Simulation summary

At the PBE level, hexagonal WC in #187 (under biaxial strain of +3% in the (0001) plane, other dimensions fixed) shows an electronic density of states near the Fermi level (within about 0.2 eV) of 0.167 states/eV per atom, an average Fermi velocity of 4.795 10⁵ m/s, a direction-averaged ωp of 3.091 eV, an in-plane Drude plasma frequency of 3.288 eV, an unscreened plasma frequency along c of 2.656 eV and a direction-averaged resistivity scaling figure of merit (ρ0λ) of 26.13 10⁻¹⁶ Ω m².

According to r²SCAN+U+rVV10, MgSn(OH)6 in R3 has a ρ of 3.52 g/cm^3. When MgSn(OH)6 (schoenfliesite, Pn-3) is measured, the density is 3.483 g/cm³.

According to HSE06, WFeGe in F-43m has a calculated energy gap of 0.8 eV.

According to a learned potential, at 300 K with vibrations, on a structure that the potential relaxed and DFT didn't, Na6PdI8 in #225 has a V(300 K) from an ML potential including phonons of 34.70 Å³/atom.

According to PBE, K2NiF4-type K2ZnF4 has a ρ of 3.21 g/cm^3, a formation energy with respect to competing phases of -6 meV/atom and a crystal binding energy relative to isolated atoms of 3.67 eV per atom.

At the Boltzmann equation in PET-OMAD, on a structure that the potential relaxed and DFT didn't level, KCuO2 in #63 (temperature: 300) shows a mean LTC at 300 K (phonon Boltzmann equation, machine-learned force field) of 4.36 W/m·K, a κph at 300 K along the most thermally conductive direction, from the BTE using a machine learning potential (MLP) of 9.38 W/m·K, a lattice thermal conductivity along the least conductive direction at 300 K (BTE, machine-learned potential) of 1.66 W/m·K, a highest-to-lowest directional ratio of lattice thermal conductivity κl at 300 K obtained by solving the BTE with a machine learning potential (MLP) of 5.65, an isotropic average of κl at 300 K in the absence of isotopic disorder (MLFF-based Boltzmann transport calculation) of 4.41 W/m·K and a phonon ⟨Γ/ω⟩ at 300 K (MLIP, BTE) of 3.4 %.

According to PBEsol, TiPt2 in #65 has a lowest zone-center optical phonon frequency (negative if imaginary) of 78.62 cm⁻¹.

At the r²SCAN level, BaPtP in P63/mmc shows a heat of formation of -1.2 eV per atom.

According to PBEsol, BaMg2Sb2 in #164 has a CBM effective mass of 0.32 mₑ.

According to LDA, LiMgPdSn in #216 (remark: without LO-TO splitting) has a highest-frequency Γ mode without LO–TO splitting of 356 cm⁻¹.

According to r²SCAN, CsRbHfCl6 in #216 has a net magnetic moment μ of 0.0 Bohr magnetons per atom.

According to PBE, Cs4Na2Se3 in #63 has a ρ of 3.42 g/cm^3, a formation energy with respect to competing phases of 87 meV/atom and a crystal binding energy relative to isolated atoms of 2.45 eV per atom.